Computed values

1. RhPTe in Pbca, T = 300 K: r2SCAN frequency ω at which the normalized cumulative κL reaches 50% 74 1/cm, frequency ω at which the normalized cumulative κL reaches 90% 120 1/cm
2. Cr2VO5 in I41/amd, at 600 K: r2SCAN+U frequency ω at which the normalized cumulative κL reaches 50% 105 1/cm, frequency ω at which the normalized cumulative κL reaches 90% 297 1/cm
3. Cr4CuAgSe8 in F-43m, T = 300 K: r2SCAN frequency ω at which the normalized cumulative κL reaches 50% 34 1/cm, frequency ω at which the normalized cumulative κL reaches 90% 105 1/cm
4. Sc2CuB4O10 in P2_1/c, T = 600 K: r2SCAN frequency ω at which the normalized cumulative κL reaches 50% 96 1/cm, frequency ω at which the normalized cumulative κL reaches 90% 711 1/cm
5. La2O2Se in P63/mmc, at 300 K: r2SCAN frequency ω at which the normalized cumulative κL reaches 50% 70 1/cm, frequency ω at which the normalized cumulative κL reaches 90% 121 1/cm
6. cubic perovskite caesium magnesium fluoride, T = 300 K: r2SCAN frequency ω at which the normalized cumulative κL reaches 50% 67 1/cm, frequency ω at which the normalized cumulative κL reaches 90% 261 1/cm
7. CoO2 in C2/m, at 600 K: r2SCAN+U+rVV10 frequency ω at which the normalized cumulative κL reaches 50% 161 1/cm, frequency ω at which the normalized cumulative κL reaches 90% 349 1/cm
8. 2H-CuYO2, T = 600 K: r2SCAN frequency ω at which the normalized cumulative κL reaches 50% 55 1/cm, frequency ω at which the normalized cumulative κL reaches 90% 157 1/cm
9. Zn2Ge3O8 in P4_332, T = 600 K: r2SCAN frequency ω at which the normalized cumulative κL reaches 50% 47 1/cm, frequency ω at which the normalized cumulative κL reaches 90% 95 1/cm
10. BiCaSr2N in P4/mmm, T = 600 K: r2SCAN+rVV10 frequency ω at which the normalized cumulative κL reaches 50% 75 1/cm, frequency ω at which the normalized cumulative κL reaches 90% 307 1/cm
11. ordered BaTe0.75Se0.25 in Cmmm, T = 300 K: r2SCAN+rVV10 frequency ω at which the normalized cumulative κL reaches 50% 44 1/cm, frequency ω at which the normalized cumulative κL reaches 90% 81 1/cm
12. ZrSi2O6 in C2/c, T = 600 K: r2SCAN frequency ω at which the normalized cumulative κL reaches 50% 77 1/cm, frequency ω at which the normalized cumulative κL reaches 90% 434 1/cm
13. Sr3RuO6 in R-3, at 600 K: r2SCAN frequency ω at which the normalized cumulative κL reaches 50% 48 1/cm, frequency ω at which the normalized cumulative κL reaches 90% 134 1/cm
14. FeNi2BiO6 in R3, T = 300 K: r2SCAN+U frequency ω at which the normalized cumulative κL reaches 50% 58 1/cm, frequency ω at which the normalized cumulative κL reaches 90% 115 1/cm
15. spinel magnesium scandium selenide, T = 300 K: r2SCAN frequency ω at which the normalized cumulative κL reaches 50% 40 1/cm, frequency ω at which the normalized cumulative κL reaches 90% 105 1/cm
16. In2Sr3P4 in Pnnm, T = 300 K: r2SCAN+rVV10 frequency ω at which the normalized cumulative κL reaches 50% 44 1/cm, frequency ω at which the normalized cumulative κL reaches 90% 111 1/cm